First-principles data

V4GaPb (P4/mmm); r²SCAN; cell volume V 91.05 Å³; number of formula units Z 1; volume per atom 15.18 Å³
ZnLa2 (P4/mmm); AM05; cell volume V (Z = 2) 170.2 Å³; volume per atom 28.36 Å³
RuPt2Ni3Si6 (P4mm); PBEsol; cell volume V (Z = 1) 152.9 Å³; volume per atom 12.74 Å³
YLuAu6 (Pmm2); r²SCAN; cell volume V 155.4 Å³; number of formula units Z 1; volume per atom 19.43 Å³
TiMo3 (Fm-3m); PBE; cell volume V (Z = 4) 251.8 Å³
rutile zinc fluoride; PBEsol; cell volume V (Z = 2) 69.52 Å³; volume per atom 11.59 Å³
FeB-type HfB (Pnma); BEEF-vdW; cell volume V (Z = 4) 103.8 Å³
CrVTiN3 (P3m1); SevenNet-0 (machine-learned potential) (remark: not the ground state); cell volume V 53.82 Å³; number of formula units Z 1
LaSH (P-6m2); WC; cell volume V 52.99 Å³; number of atoms in the cell 3
CdHgBe2Te4 (P3m1); PET-MAD-S 1.6 (machine-learned potential); cell volume V (8 atoms) 230.3 Å³
SnSiO4 (Pmma); HSE06; cell volume V 263.3 Å³; number of formula units Z 2
marcasite-type cobalt ditelluride; r²SCAN; cell volume V (Z = 2) 134.2 Å³
VTiSSe3 (P3m1); rev-vdW-DF2; cell volume V (6 atoms) 119.7 Å³
Rb5NaO2Te (P4/mmm); HSE06; cell volume V (Z = 1) 322.2 Å³; volume per atom 35.80 Å³
Cu2Si (P4/nmm); PET-OMAD-S (machine-learned potential); cell volume V 75.12 Å³; number of atoms in the cell 6
ZrCuGe (I4/mmm); r²SCAN; cell volume V 196.0 Å³; number of formula units Z 4
chalcostibite copper antimony disulfide; LAK; cell volume V (16 atoms) 369.8 Å³; volume per atom 23.11 Å³
HfV6Mn2 (C2/m); HSE06; cell volume V (18 atoms) 239.0 Å³; volume per atom 13.28 Å³
ScAl3C3 (P63/mmc); r²SCAN; cell volume V (Z = 2) 162.1 Å³; volume per atom 11.58 Å³
Sc2PtGe (Amm2); r²SCAN; cell volume V 151.3 Å³; number of atoms in the cell 8; volume per atom 18.91 Å³
Zn4SSeTe2 (P3m1); PBEsol; cell volume V 193.7 Å³; number of formula units Z 1
ordered AlP0.6As0.4 (Cm); LDA; cell volume V 417.9 Å³; number of atoms in the cell 20
D022 VPt3 (I4/mmm); PBEsol; cell volume V (Z = 2) 115.4 Å³; volume per atom 14.42 Å³
lead diselenite (P21/c); r²SCAN; cell volume V 515.5 Å³; number of formula units Z 4
tetragonal yttrium disilicide; r²SCAN; cell volume V 230.2 Å³; number of atoms in the cell 12
CaPtCN (P4/nmm); r²SCAN; cell volume V 104.8 Å³; number of formula units Z 2
CuAg2Au8 (C2/m); r²SCAN; cell volume V 373.8 Å³; number of atoms in the cell 22
SrInVO5 (C2/c); r²SCAN; cell volume V (32 atoms) 456.3 Å³
Ta3V3N10 (Amm2); MACE-MPA-0 (machine-learned potential); cell volume V (Z = 2) 380.7 Å³
Sc2GeTe4 (C2/m); r2SCAN+rVV10; cell volume V 412.6 Å³; number of formula units Z 2; volume per atom 29.47 Å³
PbNiBiF (P4/nmm); PBEsol; cell volume V (Z = 2) 159.7 Å³
ordered Cd0.8Zn0.2Se0.6S0.4 (C2); PET-OMat-S (machine-learned potential); cell volume V 539.3 Å³; number of atoms in the cell 20